DFT results

crystal  symmetry  system  method  result
RbOsOBr4  No. 12  -  r2SCAN+rVV10  energy above the convex hull 30 meV per atom; cohesive energy per atom 3.52 eV atom⁻¹; D_calc 5.56 g/cm3
ilmenite-type ZnTiO3  R-3  +0.5% uniaxial strain along [0001]  DFT (PBEsol)  direction-averaged hole mass m_h (harmonic mean) 1.397 m0; strain-induced change in total energy 0.120 meV per atom; applied uniaxial stress (σ > 0 for tension) 1.034 GPa